Calculated properties

r²SCAN run on Mg₈IrAg₂ (C2/m) finished: electronic density of states at the Fermi level N(E_F) = 0.34 per eV per atom
r²SCAN run on BaFe₂AsN₂ (P2₁/m) finished: electronic density of states at the Fermi level N(E_F) = 0.35 per eV per atom
r²SCAN run on CaRh₂Sn₂ (I4/mmm) finished: electronic density of states at the Fermi level N(E_F) = 0.34 per eV per atom
r2SCAN+U run on Ba3LaFe2O9 (P-3m1) finished: electronic density of states at the Fermi level N(E_F) = 0.17 per eV per atom